formula; symmetry; system; theory; remark; result
K3Tl3SnBr8 (potassium thallium tin bromide); No. 166; -; r2SCAN+rVV10; -; "electric field gradient Vzz at K 0.61 ×10²¹ V/m²; electric field gradient asymmetry η at the potassium nucleus 0.63; absolute value of eQV_zz/h at the potassium nucleus 0.893 MHz; highest zero-field quadrupole resonance frequency of the K nuclei 0.475 MHz; electric field gradient Vzz at Tl 3.71 ×10²¹ V/m²; electric field gradient asymmetry η at the thallium nucleus 0.52"
RbNa2VS4; I-42m; -; r2SCAN+rVV10; -; "effective mass of conduction electrons within the a–b plane 1.5 m0; me*[001] 1.2 m0"
YMgAlSe4 (yttrium magnesium aluminum selenide); No. 74; vanadium on the magnesium site; r2SCAN+rVV10 with HSE06 band edges; further charges may be stable; "trap level Et − Ev (2+/1+) 0.07 eV; trap depth Ec − Et (2+/1+) 1.32 eV; trap level Et − Ev (1+/0) 0.80 eV; trap depth Ec − Et (1+/0) 0.59 eV"
TiVO4; Cmmm; -; DFT-PBEsol; -; calculated band gap 0.0 eV
CsNpCuS3 (cesium neptunium copper sulfide); No. 63; +3% [010] uniaxial strain; CHGNet 0.3.0 (machine-learned potential); -; "E_strain 1.418 meV per atom; uniaxial stress (tension positive) 0.630 GPa"
Cr2CoIr; I4/mmm; -; DFT-r2SCAN; -; Fermi-level density of states 1.00 per eV per atom
Hf3Fe2Pd2As4 (hafnium iron palladium arsenide); No. 6; -; DFT-HSE06; -; calculated band gap 0.0 eV
Ba-Pt-Ga compound Ba2Pt2Ga; No. 15; -; DFT-r2SCAN; -; "⟨q_Bader⟩(Ba) 1.20 e; ⟨q_Bader⟩(Pt) -1.20 e; ⟨q_Bader⟩(Ga) 0.00 e"
CsCuScS3 (cesium copper scandium sulfide); No. 63; -; DFT-r2SCAN; -; Fermi-level density of states 0.49 per eV per atom
glassy Fe39Co31B20Al10; -; -; DFT-r2SCAN; a learned potential made the glass; "specific heat capacity in the harmonic approximation at 500 K 0.524 J/g·K; specific heat capacity in the harmonic approximation at 600 K 0.534 J/g·K"
caesium diuranate; No. 12; -; DFT-r2SCAN; -; "m*_DOS (electrons) 6.1 m0; effective DOS Nc (T = 300 K) 3.8e+20 cm⁻³; energy separation to the next conduction band 0.01 eV; effective hole mass 3.7 m0; hole DOS effective mass 3.7 m0; effective density of states for holes at T = 300 K 1.8e+20 cm⁻³"
K4Na2SbBi; No. 187; [1-100] axis strained by -3.6%, remaining dimensions unchanged; DFT-PBEsol; -; "E_strain 5.604 meV per atom; uniaxial stress (tension positive) -1.284 GPa"
YInTeO6; P-31c; electrons; HSE06 + SOC; -; "thermoelectric power (TEP) at 300 K with doping of 1e+18 per cubic centimetre -378 μV K⁻¹; thermoelectric power (TEP) at 300 K with doping of 1e+19 per cubic centimetre -190 μV K⁻¹; thermoelectric power (TEP) at 300 K with doping of 1e+20 per cubic centimetre -56 μV K⁻¹"
Pt2CuGa; I4/mmm; (100) surface, 4.0 Å film; DFT-HSE06; doubtful; density of states within about 0.2 eV of the Fermi energy 0.341 states/eV per atom
Rb2MgTlSb2; Ibam; -; r2SCAN+rVV10; -; "ε″ (interband, 0.5 eV) 0.08; ε″ (interband, 0.75 eV) 0.67; ε″ (interband, 1 eV) 2.3; ε″ (interband, 1.25 eV) 7.6; ε″ (interband, 1.5 eV) 5.8; ε″ (interband, 2 eV) 5.2"
La2Co3Ni; R-3m; -; DFT-r2SCAN; -; Fermi-level density of states 0.57 per eV per atom
Ce-Ni-Ga compound CeNiGa; No. 189; -; DFT-r2SCAN; -; "unscreened Drude ħω_p 2.05 eV; lowest bare plasma energy over all polarisations 1.58 eV; lowest bulk plasmon energy 14.37 eV; solar absorptance of an opaque sample 43 %; luminous transmittance T_lum for a 10 nm thin film 21 %; spectral extent of optical hyperbolicity 0.00 eV"
Ag-Zn-Al compound Ag2Zn2Al3; No. 12; -; DFT-r2SCAN; -; "average Bader volume per Ag atom 19.8 Å3; average Bader volume per Zn atom 15.9 Å3; average Bader volume per Al atom 14.2 Å3"
FeTa2Te6 (iron tantalum telluride); No. 12; -; r2SCAN+rVV10; -; cell volume per atom 26 A^3/atom
Ga0.6875In0.3125As/Ga0.8125Al0.1875As, coherently strained to (001)-oriented GaAs; -; -; HSE06 + SOC; -; "conduction band step from Ga0.6875In0.3125As to Ga0.8125Al0.1875As 0.414 eV; valence band step from Ga0.8125Al0.1875As to Ga0.6875In0.3125As 0.242 eV; calculated band gap Eg of Ga0.6875In0.3125As 0.878 eV; calculated band gap Eg of Ga0.8125Al0.1875As 1.53 eV"
α-zinc borate phosphate; -; 600 K; DFT-r2SCAN; -; "median phonon mean free path for heat conduction 3.3 nm; thermal-conductivity-weighted median phonon group velocity 2.4 km s⁻¹; median lifetime of the phonons responsible for heat conduction 1.2 ps"
Pd5InSb (palladium indium antimonide); No. 123; -; DFT-r2SCAN; -; Fermi-level DOS including spin-orbit effects 0.17 per eV per atom
SnGe11Si2; No. 8; neutral interstitial silicon, 42-atom cell, chemical potentials of the pure elements; DFT-r2SCAN; -; formation energy 3.9 eV
Ti6Ga2S (titanium gallium sulfide); No. 225; -; DFT-HSE06; doubtful: the gap is so narrow that the bands may be crossed or inverted; calculated smallest valence-to-conduction band gap at the same k-point 0.072 eV